{"formula": "Tl3YBi2Te6", "sg": "C2/m", "xc": "r2SCAN+rVV10", "first-neighbor distance r(Y–Te) [Å]": 3.10, "first-neighbor distance r(Bi–Te) [Å]": 3.14, "first-neighbor distance r(Tl–Te) [Å]": 3.39}
{"formula": "Y6AsSe5", "sg": "C2/m", "xc": "DFT (r2SCAN)", "first-neighbor distance r(Y–As) [Å]": 2.80, "first-neighbor distance r(Y–Se) [Å]": 2.88}
{"formula": "MgZrAs", "sg": "P4/nmm", "xc": "DFT (r2SCAN)", "first-neighbor distance r(Zr–As) [Å]": 2.72, "dNN(Mg–Mg) [Å]": 2.75}
{"formula": "Tb2Co3Ge5", "sg": "Ibam", "xc": "DFT (r2SCAN)", "first-neighbor distance r(Co–Ge) [Å]": 2.28, "first-neighbor distance r(Tb–Ge) [Å]": 2.86}
{"formula": "Rb2CuMnI6", "sg": "Cm", "xc": "r2SCAN+U+rVV10", "first-neighbor distance r(Cu–I) [Å]": 2.53, "first-neighbor distance r(Mn–I) [Å]": 2.71, "first-neighbor distance r(Rb–I) [Å]": 3.64}
{"formula": "Ta2ReBe2", "sg": "P4/mbm", "xc": "DFT (r2SCAN)", "dNN(Be–Be) [Å]": 2.11, "first-neighbor distance r(Ta–Be) [Å]": 2.45, "first-neighbor distance r(Re–Be) [Å]": 2.52}
{"formula": "(H3O)CdCl3", "sg": "Pnma", "xc": "r2SCAN+rVV10", "first-neighbor distance r(O–H) [Å]": 1.00, "first-neighbor distance r(H–Cl) [Å]": 1.93, "first-neighbor distance r(Cd–Cl) [Å]": 2.55}
{"formula": "RbHoTe2", "sg": "R-3m", "xc": "r2SCAN+rVV10", "first-neighbor distance r(Ho–Te) [Å]": 3.08, "first-neighbor distance r(Rb–Te) [Å]": 3.60}
{"formula": "Na2TlAlF6", "sg": "R3", "xc": "DFT (r2SCAN)", "first-neighbor distance r(Al–F) [Å]": 1.80, "first-neighbor distance r(Na–F) [Å]": 2.22, "first-neighbor distance r(Tl–F) [Å]": 2.55}
{"formula": "C20H8F10O4", "sg": "P-1", "xc": "r2SCAN+rVV10", "first-neighbor distance r(C–H) [Å]": 1.08, "first-neighbor distance r(C–O) [Å]": 1.22, "first-neighbor distance r(C–F) [Å]": 1.33, "dNN(C–C) [Å]": 1.35}
{"formula": "Ba4IrAuI2", "sg": "P2/m", "xc": "r2SCAN+rVV10", "first-neighbor distance r(Ba–Ir) [Å]": 3.03, "first-neighbor distance r(Ba–Au) [Å]": 3.23, "first-neighbor distance r(Ba–I) [Å]": 3.59}
{"formula": "CuCd2V2O8", "sg": "P-1", "xc": "DFT (r2SCAN)", "first-neighbor distance r(V–O) [Å]": 1.69, "first-neighbor distance r(Cu–O) [Å]": 1.90, "first-neighbor distance r(Cd–O) [Å]": 2.19}